First-principles data

formula, symmetry, theory, result
monoclinic LiMnOs3, P2/c, r2SCAN, volume of the conventional unit cell (Z = 4) 292.0 Å³
monoclinic Pb2GeO4, P21/c, SevenNet-0 (machine-learned potential), volume of the conventional unit cell 474.3 Å³; number of atoms in the cell 28; volume per atom 16.94 Å³
Laves phase RbBi2, -, vdW-DF2, volume of the conventional unit cell 990.0 Å³; number of formula units Z 8
orthorhombic Hf2ZrGeO8, Pmm2, PET-OMat-S (machine-learned potential), volume of the conventional unit cell 134.5 Å³; number of formula units Z 1; volume per atom 11.21 Å³
monoclinic Ba2YGaO5, P21/c, r2SCAN, volume of the conventional unit cell 594.7 Å³; number of formula units Z 4
orthorhombic ordered PtGe1.5Si0.5, Aem2, PET-OMat-S (machine-learned potential), volume of the conventional unit cell 420.3 Å³; number of atoms in the cell 24
γ-ZrH, P42/mmc, PET-OMat-S (machine-learned potential), volume of the conventional unit cell 52.33 Å³; number of atoms in the cell 4
InAl4P3As2, Cm, PET-OMat-S (machine-learned potential), volume of the conventional unit cell (20 atoms) 456.6 Å³
tetragonal FeBrF2, P4/nmm, r²SCAN+U, volume of the conventional unit cell 161.7 Å³; number of atoms in the cell 8; volume per atom 20.21 Å³
tetragonal Zn2PbGeP4, I-4, r2SCAN, volume of the conventional unit cell (16 atoms) 349.1 Å³; volume per atom 21.82 Å³
orthorhombic RhSbTe, Pmn21, LAK, volume of the conventional unit cell 147.2 Å³; number of formula units Z 2; volume per atom 24.53 Å³
TbPdSn, Pnma, r2SCAN, volume of the conventional unit cell (Z = 4) 265.3 Å³